First-principles data

Within a learned potential, Reuss's bound at 300 K, on a structure that the potential relaxed and DFT didn't, As1 O6 Pt1 Y1 in P312, trigonal is found to have a Reuss bulk modulus at 300 K from a machine-learning interatomic potential of 173.7 GPa.